DFT (PBE) predicts that the potassium lithium bismuth oxide KLiBi$_2$O$_6$ [R32, No. 155] has a cell volume V (hexagonal axes, 30 atoms) of 440.6 Å³ and a volume per atom of 14.69 Å³.
HSE06+D3(BJ) predicts that the palladium selenide PdSe$_2$ [Fd$\bar{3}$m, No. 227] has a unit cell volume of 1035 Å³, a number of formula units Z of 16 and a volume per atom of 21.56 Å³.
optB86b-vdW gives intermetallic NbAl$_8$ [I4/mmm, No. 139] a cell volume V of 294.8 Å³, a number of atoms in the cell of 18 and a volume per atom of 16.38 Å³.
Stillinger-Weber (force field) predicts that the cadmium zinc selenide CdZn$_2$Se$_3$ [P3m1, No. 156] has a unit-cell volume of 145.8 Å³ and a number of formula units Z of 1.
DFT (r2SCAN) gives La3Y4Ag [P4/mmm] a unit cell volume (8 atoms) of 260.5 Å³.
DFT (r2SCAN) gives intermetallic AcNiZn$_2$ [Pnma, No. 62] a cell volume (16 atoms) of 331.5 Å³ and a volume per atom of 20.72 Å³.
r²SCAN+D3(BJ)-ATM+SOC gives intermetallic Ta$_3$W$_5$ [Im$\bar{3}$m, No. 229] a unit cell volume of 262.7 Å³ and a number of formula units Z of 2.
SevenNet-0 (machine-learned potential) predicts that K3O4F [I4/mmm] has a volume of the conventional unit cell of 300.4 Å³ and a number of formula units Z of 2.
r²SCAN+rVV10 predicts that RbNa2AuSi4 [I4/mcm] has a cell volume V of 892.5 Å³, a number of formula units Z of 4 and a volume per atom of 27.89 Å³.
PBE+U predicts that Cs2RbCo2F9 [P63/mmc] has a cell volume V of 517.7 Å³ and a number of formula units Z of 2.
DFT (PBEsol) predicts that Mg14CuMnO16 [P4/mmm] has a unit-cell volume (32 atoms) of 300.7 Å³.
r²SCAN+rVV10 gives Ta4SnAs5 [P1] a unit cell volume (80 atoms) of 1494 Å³.